First-principles data

Within r2SCAN, Y3Ru2Hg (P4/mmm) is found to have a field gradient Vzz (Ru) of 2.68 ×10²¹ V/m², a field gradient's asymmetry (Ru) of 0.00, a quadrupole coupling size (Ru) of 29.8 MHz and a highest NQR line (Ru) of 8.95 MHz. Within HSE06, KLiBe2Cl6 (R-3) is found to have a computed band gap of 7.3 eV. Al4Ga2P3As3 (Pm, no. 6) (-0.5% biaxial strain parallel to (001)) was studied in r2SCAN, where its computed band gap equals 1.6 eV. Within r²SCAN+rVV10, telluronevskite (Bi3TeSe2) (P-3m1) is found to have a mean Bader charge (Bi) of 0.67 e, a mean Bader charge (Te) of -0.48 e and a mean Bader charge (Se) of -0.77 e. Ga3Pt2PdMg3 (P-62m, no. 189) was studied in r2SCAN, where its mean Bader charge (Mg) equals 1.62 e, its mean Bader charge (Pd) equals -1.28 e, its mean Bader charge (Pt) equals -1.93 e and its mean Bader charge (Ga) equals 0.10 e. Within r2SCAN, SnZnSr (P6_3/mmc, no. 194) is found to have an interband ε2 (0.5 eV) of 3.2, an interband ε2 (0.75 eV) of 0.15, an interband ε2 (1 eV) of 0.59, an interband ε2 (1.25 eV) of 32, an interband ε2 (1.5 eV) of 21 and an interband ε2 (2 eV) of 29. Within r2SCAN, BaSr2(AsO4)2 (R-3m) is found to have a hole mass (in the ab plane) of 8.3 m_e and a hole mass (along c) of 3.1 m_e. Within r2SCAN, the (10-11) facet of ZrY6O12 (R-3, no. 148) (O termination above O and Y) is found to have a filled surface states above valence top of 0.11 eV and a tensile surface stress averaged over directions of -0.9 N/m.